First-principles data

Task: estimate the LDA result for hexagonal manganese (P6$_{3}$/mmc).
Answer: cell volume (6 atoms) 60.45 Å³ and volume per atom 10.07 Å³

Q: What does EAM (force field) give for W4Mo (Fmmm)?
A: The unit-cell volume (20 atoms) is 316.9 Å³.

Task: estimate the r2SCAN result for orthorhombic strontium gallate (Pnma).
Answer: unit-cell volume 308.6 Å³ and number of atoms in the cell 28

Q: What does r²SCAN+rVV10+SOC give for rhombohedral CaMgTl$_{2}$Cl$_{6}$ (R-3)?
A: The cell volume (hexagonal axes, 30 atoms) is 790.2 Å³ and the volume per atom is 26.34 Å³.

Task: estimate the revTPSS result for tetragonal Sb$_{2}$GaP$_{2}$As (I4mm).
Answer: unit cell volume (Z = 2) 258.9 Å³

Task: estimate the HSE06 result for KCaBiF6 (P-6).
Answer: volume of the unit cell 126.5 Å³, number of atoms in the cell 9 and volume per atom 14.05 Å³

Q: What does r²SCAN+rVV10 give for triclinic C$_{18}$H$_{10}$F$_{8}$ (P-1)?
A: The volume of the conventional unit cell is 362.2 Å³, the number of atoms in the cell is 36 and the volume per atom is 10.06 Å³.

Q: What does r²SCAN+U give for orthorhombic LiCrPO$_{4}$ (Pnma)?
A: The cell volume V (28 atoms) is 297.6 Å³.

Task: estimate the PET-OMat-S (machine-learned potential) result for dhcp copper.
Answer: unit cell volume (4 atoms) 47.18 Å³ and volume per atom 11.79 Å³

Task: estimate the WC result for cubic indium(I) selenide (Pn-3m).
Answer: unit cell volume (6 atoms) 289.5 Å³ and volume per atom 48.25 Å³

Q: What does r2SCAN give for trigonal NaTiWCo$_{2}$As$_{3}$ (P3m1)?
A: The volume of the conventional unit cell (Z = 1) is 139.0 Å³ and the volume per atom is 17.38 Å³.

Task: estimate the r2SCAN result for rhombohedral RbO$_{3}$Br (R3m).
Answer: unit-cell volume (hexagonal axes) 268.2 Å³ and number of atoms in the cell 15

Task: estimate the PBEsol result for hexagonal Pd$_{6}$SnSb$_{2}$ (P-62m).
Answer: volume of the unit cell (9 atoms) 150.7 Å³ and volume per atom 16.74 Å³

Task: estimate the MS-PBEl result for cubic BaPt$_{4}$In (F-43m).
Answer: volume of the conventional unit cell 463.3 Å³ and number of atoms in the cell 24

Q: What does r2SCAN give for rhombohedral GdCuAl$_{4}$Ge$_{2}$ (R-3m)?
A: The volume of the conventional unit cell (hexagonal axes, Z = 3) is 453.7 Å³ and the volume per atom is 18.90 Å³.

Task: estimate the r2SCAN result for tetragonal NaIn$_{4}$Se$_{5}$ (I4/m).
Answer: volume of the conventional unit cell (Z = 2) 488.8 Å³

Q: What does r²SCAN+D3(BJ) give for HfSeH2 (R-3m)?
A: The cell volume V (hexagonal axes, 24 atoms) is 304.8 Å³.

Task: estimate the LDA result for InBr (Fm-3m).
Answer: volume of the conventional unit cell 256.9 Å³ and number of formula units Z 4

Task: estimate the r²SCAN+D4 result for monoclinic C$_{3}$H$_{6}$O (P2$_{1}$/c).
Answer: unit cell volume 331.8 Å³ and number of atoms in the cell 40

Q: What does PBEsol give for cubic lithium iodide (Fm-3m)?
A: The unit cell volume is 205.4 Å³, the number of atoms in the cell is 8 and the volume per atom is 25.68 Å³.

Q: What does PBEsol give for trigonal Ir$_{2}$BiO$_{6}$ (P-31m) (remark: not the ground state)?
A: The unit cell volume is 114.3 Å³ and the number of atoms in the cell is 9.

Task: estimate the PET-OMat-S+D3(BJ) (machine-learned potential) result for tetragonal ordered Mg$_{0.5}$Hg$_{0.5}$Se (P-4m2).
Answer: unit cell volume 110.4 Å³ and number of atoms in the cell 4

Task: estimate the r2SCAN result for AlSbO3 (R3m).
Answer: unit cell volume (hexagonal axes, Z = 3) 170.1 Å³

Q: What does PET-MAD-S 1.6+D3(BJ) (machine-learned potential) give for monoclinic ordered Hf$_{0.5}$Zr$_{0.5}$Cl$_{4}$ (P2)?
A: The unit cell volume (10 atoms) is 272.7 Å³.

Q: What does HSE06 give for mullite-type Bi$_{2}$Al$_{4}$O$_{9}$?
A: The volume of the unit cell (30 atoms) is 357.9 Å³.

Q: What does r2SCAN give for AlB2-type HfB2 (P6/mmm)?
A: The conventional cell volume is 29.58 Å³, the number of formula units Z is 1 and the volume per atom is 9.859 Å³.

Task: estimate the SCAN result for Al2STe2 (Imm2).
Answer: volume of the unit cell 292.9 Å³ and number of formula units Z 2

Task: estimate the HSE06 result for Ag5F3 (R32).
Answer: conventional cell volume (hexagonal axes) 469.0 Å³, number of formula units Z 3 and volume per atom 19.54 Å³

Q: What does HSE06 give for rhombohedral ZnAlAsSe (R3m)?
A: The cell volume (hexagonal axes) is 276.0 Å³ and the number of atoms in the cell is 12.

Q: What does PET-OMat-S (machine-learned potential) give for tetragonal Ca$_{2}$IrNi$_{3}$P$_{4}$ (P-4m2)?
A: The cell volume V is 149.5 Å³ and the number of atoms in the cell is 10.

Q: What does r²SCAN+rVV10 give for cubic scandium dodecaboride (Fm-3m)?
A: The unit-cell volume (Z = 4) is 404.0 Å³.

Q: What does AM05 give for trigonal Y$_{2}$HfN$_{3}$ (P-3m1)?
A: The cell volume is 78.46 Å³ and the number of atoms in the cell is 6.